Calculated properties

Sc4ZrGa5 [P4/mmm] was studied in r2SCAN, where its ε_1 at 633 nm equals 5.0 and its imaginary dielectric function ε_2(633 nm) equals 18. Within r2SCAN, Y5Sc4In4 [I4/m, no. 87] is found to have an ε_1 at 633 nm of -5.3 and an imaginary dielectric function ε_2(633 nm) of 15. Within r2SCAN, YNi4P3 [P4/mmm, no. 123] is found to have an ε_1 at 633 nm of 1.8 and an imaginary dielectric function ε_2(633 nm) of 15. La3Cu4Sb4O2 [I4/mmm, no. 139] was studied in r2SCAN, where its ε_1 at 633 nm equals 1.0 and its imaginary dielectric function ε_2(633 nm) equals 15. TiCoPt6 [P4/mmm, no. 123] was studied in r2SCAN, where its ε_1 at 633 nm equals 4.8 and its imaginary dielectric function ε_2(633 nm) equals 43. Within r2SCAN, Sc3RuCu2 [P4/mmm] is found to have an ε_1 at 633 nm of 0.27 and an imaginary dielectric function ε_2(633 nm) of 13. Within r2SCAN, YRhGe3 [Pmn21, no. 31] is found to have an ε_1 at 633 nm of 2.4 and an imaginary dielectric function ε_2(633 nm) of 23. Within r2SCAN, Hg2Tl6Sb [P-62m, no. 189] is found to have an ε_1 at 633 nm of -5.0 and an imaginary dielectric function ε_2(633 nm) of 33. hcp Fe [P63/mmc] was studied in r2SCAN, where its ε_1 at 633 nm equals -4.1 and its imaginary dielectric function ε_2(633 nm) equals 24. La10Sn4O3 [I4/mmm, no. 139] was studied in r2SCAN, where its imaginary dielectric function ε_2(633 nm) equals 15. Within r2SCAN, SrGa4Sn2 [C2/c, no. 15] is found to have an ε_1 at 633 nm of -11 and an imaginary dielectric function ε_2(633 nm) of 35. Within r2SCAN, Ti3Pt2Ga3 [P-62m, no. 189] is found to have an ε_1 at 633 nm of -2.6 and an imaginary dielectric function ε_2(633 nm) of 24. Within r2SCAN, CaNi5As3 [Cmcm, no. 63] is found to have an ε_1 at 633 nm of -4.4 and an imaginary dielectric function ε_2(633 nm) of 18. HoHg [Pm-3m] was studied in r2SCAN, where its ε_1 at 633 nm equals 1.7 and its imaginary dielectric function ε_2(633 nm) equals 16. HfZr2C2 [C2/c, no. 15] was studied in r2SCAN, where its ε_1 at 633 nm equals 3.4 and its imaginary dielectric function ε_2(633 nm) equals 17. Within r2SCAN, CaScPd2 [P4/mmm, no. 123] is found to have an ε_1 at 633 nm of -7.2 and an imaginary dielectric function ε_2(633 nm) of 6.7. Within r2SCAN+rVV10, Cs3PbBi2 [Ibam] is found to have an ε_1 at 633 nm of 10 and an imaginary dielectric function ε_2(633 nm) of 8.0. Within r2SCAN, YMg11Au [C2/m, no. 12] is found to have an ε_1 at 633 nm of -18 and an imaginary dielectric function ε_2(633 nm) of 22. La8Bi4AsTe3 [R-3m] was studied in r2SCAN+rVV10, where its ε_1 at 633 nm equals 9.6 and its imaginary dielectric function ε_2(633 nm) equals 7.0. Within r2SCAN, Ca6MgAg [I4/mmm, no. 139] is found to have an ε_1 at 633 nm of -7.9 and an imaginary dielectric function ε_2(633 nm) of 3.8. Within r2SCAN, Sc4Ni2PdIn [R-3m, no. 166] is found to have an ε_1 at 633 nm of 2.4 and an imaginary dielectric function ε_2(633 nm) of 11. Within r2SCAN, ordered Mg0.5Zn0.5Rh [P4/mmm, no. 123] is found to have an ε_1 at 633 nm of -3.4 and an imaginary dielectric function ε_2(633 nm) of 9.5. PdPtAgBi [F-43m, no. 216] was studied in r2SCAN, where its ε_1 at 633 nm equals 7.4 and its imaginary dielectric function ε_2(633 nm) equals 15. Within r2SCAN, Sc3Zr2N4 [R-3m, no. 166] is found to have an ε_1 at 633 nm of -9.9 and an imaginary dielectric function ε_2(633 nm) of 14.